HSE06 hybrid DFT gives Nd1 P1 Se4 (#2) (remark: 4f levels left out) a calculated band gap Eg of 2.0 eV. r2SCAN meta-GGA gives the (001) surface of UAsP (P4/nmm) (ending in half a plane of As over U) a local moment on the uranium atoms nearest the surface of 2.07 μ_B. HSE06 hybrid DFT gives Cd1 In1 P1 S1 (#160) a lattice parameter a of 4.164 Å, a cell parameter along the c axis of 20.47 Å, a mass per unit volume of 4.703 g/cc and an avg. NN distance rNN of 2.537 Å. r2SCAN meta-GGA predicts that lutetium scandate (#73) has a K0 of 171 GPa. r2SCAN meta-GGA gives Al3 Ba1 Ga4 (#123) a density of states at the Fermi level of 0.25 per eV per atom. r2SCAN meta-GGA predicts that Cs1 Hf1 Na1 O3 (#63) has an average second-order on-site IFC of Cs atoms of 47 N/m, an average second-order on-site IFC of Na atoms of 50 N/m, an average second-order on-site IFC of Hf atoms of 494 N/m and an average second-order on-site IFC of O atoms of 180 N/m. DD-RSH-CAM gives Li on Sr's site in Sr2SmSbO6 (P21/c) (remark: 4f levels left out) a (1+/0) level relative to the valence band maximum of 1.69 eV, a donor ionization energy (1+/0) of 5.47 eV, an acceptor ionization energy (0/1−) of 1.91 eV and a (0/1−) level's depth below the conduction band minimum of 5.25 eV. vdW-DF3-opt1 gives Mo3 Si2 W3 (#148) (2:2 superlattice) a density of states N(E) averaged over approximately EF ± 0.4 eV of 0.461 states/eV per atom.